Calculated properties

Task: estimate the HSE result for indium substituted for aluminum or gallium at the interface between AlAs and the GaAs(001) substrate (1.56×10¹⁴ per cm²).
Answer: energy change on moving the impurity from the main interface site to the Ga site in the bulk of GaAs 0.05 eV, relative energy (Ga site in the 2nd atomic layer of GaAs vs. main interface site) 0.02 eV, impurity energy on the Al sublattice in the first atomic plane of AlAs, referenced to the principal interfacial site 0.00 eV and energy change on moving the impurity from the main interface site to the Al site in the bulk of AlAs -0.02 eV

Q: What does HSE give for NiGe(212)/Ge(001) contact with In dopant atoms on interfacial Ge sites (1.55×10¹⁴ per cm²) (remark: the contact is strongly strained; an idealized interface; the same calculation in r2SCAN failed its lab check)?
A: The total energy with the impurity replacing Ge in the interior of Ge minus that with it at the main interface site is 1.07 eV, the energy change on moving the impurity from the main interface site to a substitutional site in the third atomic layer of Ge is 0.44 eV, the energy with respect to the main interfacial site when replacing Ge in the first atomic layer of germanium is 0.06 eV, the energy to move the dopant from the main interface site to the Ge site in the third atomic layer of NiGe is 0.00 eV and the energy change on moving the impurity from the main interface site to the Ge site in the bulk of NiGe is 0.47 eV.

Task: estimate the r²SCAN result for F interstitial at the interface between C49-TiSi2(010) and Si0.5Ge0.5(001) (1.62×10¹⁴ per cm²) (remark: another sort of site lies lower; an idealized interface; this method failed its lab check).
Answer: interstitial energy in the Si0.5Ge0.5 interior with respect to the main interface site 1.98 eV, E_rel of the interface interstitial vs. the main interface site 0.00 eV, E(X_Si, first atomic layer of C49-TiSi2) − E(X, main interface site) -0.20 eV, relative substitution energy, Si site, C49-TiSi2 bulk, vs. main interface site 2.26 eV and energy cost of moving the impurity from the main interface site to an interstitial site in bulk C49-TiSi2 3.75 eV